GGA-PBEsol run on NiVNaAs₂ (I4̄m2, tetragonal) finished: density of electronic states g(E) within roughly 0.2 eV on either side of the Fermi level = 0.496 states/eV per atom, shear modulus (VRH average) = 18.01 GPa, Young's modulus (Voigt–Reuss–Hill average) = 47.54 GPa, C11 = 84.64 GPa, C12 = 60.27 GPa, C13 = 36.10 GPa
r²SCAN run on B20 AlPt, uniaxial strain ε = -2.4% along [001] finished: density of electronic states g(E) within roughly 0.2 eV on either side of the Fermi level = 0.183 states/eV per atom, strain energy = 6.509 meV atom⁻¹, tension-positive uniaxial stress = -6.018 GPa
OFR2 run on FeTi₂LaO₆ (R3, rhombohedral) finished: density of electronic states g(E) within roughly 0.2 eV on either side of the Fermi level = 0.530 states/eV per atom, spin polarization P close to the Fermi level = -92.39 %, largest on-site spin moment = 3.365 Bohr magnetons
AM05 run on Ni₂Au₂W (C2/m, monoclinic) finished: density of electronic states g(E) within roughly 0.2 eV on either side of the Fermi level = 0.433 states/eV per atom
v2-sregTM run on InBa₅ (P4/mmm, tetragonal) finished: density of electronic states g(E) within roughly 0.2 eV on either side of the Fermi level = 1.558 states/eV per atom
WC run on IrZr₂ (I4/mcm, tetragonal), +4.5% shear, axes [100] and [001] finished: density of electronic states g(E) within roughly 0.2 eV on either side of the Fermi level = 1.112 states/eV per atom
WC run on Ir2Co3Ag (P3m1) finished: density of electronic states g(E) within roughly 0.2 eV on either side of the Fermi level = 1.201 states/eV per atom, spin polarization P close to the Fermi level = -5.45 %, largest on-site spin moment = 1.720 Bohr magnetons
GGA-PBEsol run on Rh₅ZrSc₄(101) (P4/mmm, tetragonal), film thickness 12.4 Å finished: density of electronic states g(E) within roughly 0.2 eV on either side of the Fermi level = 0.694 states/eV per atom
OFR2 run on AgNiTi₄ (P4/mmm, tetragonal), (110) plane strained biaxially by +1% finished: density of electronic states g(E) within roughly 0.2 eV on either side of the Fermi level = 0.719 states/eV per atom
MS1 run on TiMoSi2 (Pmm2) finished: density of electronic states g(E) within roughly 0.2 eV on either side of the Fermi level = 0.403 states/eV per atom, average Fermi velocity = 5.850 10⁵ m/s
GGA-PBEsol run on AgNiSrSi (R3m, rhombohedral), in the unit cell of SrNiCuSi finished: density of electronic states g(E) within roughly 0.2 eV on either side of the Fermi level = 0.479 states/eV per atom, average Fermi velocity = 5.667 10⁵ m/s
WC run on Al₃InN₃P (Cm, monoclinic) finished: density of electronic states g(E) within roughly 0.2 eV on either side of the Fermi level = 0.118 states/eV per atom
optB88-vdW run on germanium phosphide (R3m, rhombohedral) finished: density of electronic states g(E) within roughly 0.2 eV on either side of the Fermi level = 0.057 states/eV per atom
rMS-RPBEl run on In₄PdNi (P4/mmm, tetragonal) finished: density of electronic states g(E) within roughly 0.2 eV on either side of the Fermi level = 0.426 states/eV per atom
optB88-vdW run on WRu3Al2 (P4/mmm), +2% biaxial strain in the (100) plane finished: density of electronic states g(E) within roughly 0.2 eV on either side of the Fermi level = 0.576 states/eV per atom, ⟨σ_∥⟩ (tension positive) = 6.887 GPa
vdW-DF-C09 run on B19 IrW(110), film thickness 10.5 Å finished: density of electronic states g(E) within roughly 0.2 eV on either side of the Fermi level = 0.815 states/eV per atom